With r2SCAN + spin-orbit coupling, we obtain for cubic InSbV6 in Pm-3 a MAE per unit volume of 0.17 MJ/m³ and a MAE of 0.023 meV per magnetic atom.

With rev-vdW-DF2, we obtain for hcp Ru a longitudinal acoustic velocity (vL) of 6.96 km s⁻¹, a transverse acoustic velocity of 4.06 km s⁻¹ and a TD of 561 K. When it is measured, the longitudinal speed of sound is 6530 m/s, the transverse speed of sound is 3740 m/s (hcp) and the Debye temperature is 580 K (A3).

Calculations on trigonal AlC3Hf5Ta in P3m1 with PBEsol yield a near-Fermi-level density of states (DOS, window half-width ≈ 0.2 eV) of 0.525 states/eV per atom.

Calculations on orthorhombic CCl4 in Cmc2_1 with rMS-RPBEl yield a theoretical VBM–CBM gap of 5.22 eV.

Calculations on trigonal CuO6SrTe in P312 with PBEsol+SOC yield a net spin moment of 0.11 μ_B/atom.

Calculations on rhombohedral Cu4MgSc3 in R-3m with r²SCAN yield an imaginary part of the dielectric constant due to interband transitions at 0.5 eV of 106, an imaginary part of the dielectric constant due to interband transitions at 0.75 eV of 39, an imaginary part of the dielectric constant due to interband transitions at 1 eV of 22, an imaginary part of the dielectric constant due to interband transitions at 1.25 eV of 13, an imaginary part of the dielectric constant due to interband transitions at 1.5 eV of 7.8 and an imaginary part of the dielectric constant due to interband transitions at 2 eV of 6.6.

With r²SCAN, we obtain for TiMn3 in Cm a maximum local magnetic moment of 3.74 Bohr magnetons, a saturation magnetisation μ_0M_s of 0.00 T and a spin polarization ratio at the Fermi energy (absolute value) of 0.00 %.

With r²SCAN, we obtain for hexagonal Co2GeLa in P6_3/mmc a net spin moment of 0.71 μ_B/atom.

Calculations on orthorhombic LiRb2S4V in Fddd with r2SCAN+rVV10 yield an effective mass of holes in the a direction of 1.2 m_e and a b-axis hole effective mass of 1.6 m_e.

Calculations on O_As-Si_Ga in ZB AsGa with HSE06 yield a total magnetic moment in charge state +2 of 0 Bohr magnetons and a total magnetic moment in charge state 0 of 0 Bohr magnetons.

Calculations on monoclinic Bi2Pd3Sb2 in C2/m with r²SCAN yield an imaginary part of the dielectric constant due to interband transitions at 0.5 eV of 99, an imaginary part of the dielectric constant due to interband transitions at 0.75 eV of 64, an imaginary part of the dielectric constant due to interband transitions at 1 eV of 49, an imaginary part of the dielectric constant due to interband transitions at 1.25 eV of 37, an imaginary part of the dielectric constant due to interband transitions at 1.5 eV of 33 and an imaginary part of the dielectric constant due to interband transitions at 2 eV of 22.

With mBJ, we obtain for Sr2LuO3F in P4/nmm an electron band mass of 0.60 m_e.